DFT results

## CaFe6Ge6 (P6/mmm)
DFT-r2SCAN results
smallest germanium–germanium separation d_min: 2.50 angstrom
NN Fe–Ge separation: 2.51 angstrom
NN Ca–Ge separation: 2.83 angstrom

## Sr2OPo (P4/nmm), +3% shear strain between [001] and [110]
r²SCAN+D3(BJ) results
mean electronic dielectric constant ε_∞: 5.283
polarization-averaged long-wavelength refractive index: 2.299

## 2H-NbS2 (P63/mmc), +1% uniaxial strain along [11-20]
optB88-vdW results
density of states within about 0.2 eV of the Fermi energy: 0.953 states/eV per atom
strain energy E_s: 0.900 meV/atom
uniaxial normal stress (compression negative): 1.464 GPa

## C15H9BF2O3 (P-1)
r²SCAN+rVV10 results
energy above the convex hull: 206 meV/atom
cohesive energy per atom: 5.57 eV/atom
theoretical density: 1.63 g/cc

## ScPd2Al (P4/mmm)
DFT-r2SCAN results
lightness (L*): 73
a* value: 8
b* coordinate in CIELAB colour space: 12
C* value in CIELAB color space: 14

## HgHfPd (P4/nmm), in the MgHfPd lattice
SevenNet-l3i5 (machine-learned potential) results
lowest q = 0 optical phonon frequency ν_opt (minus sign if imaginary): 51.64 cm⁻¹

## RuPtP (F-43m)
BLYP results
lowest q = 0 optical phonon frequency ν_opt (minus sign if imaginary): 181.6 cm⁻¹

## BAsH5Br (Cmc21)
r²SCAN+rVV10 results
computed band gap E_g: 5.06 eV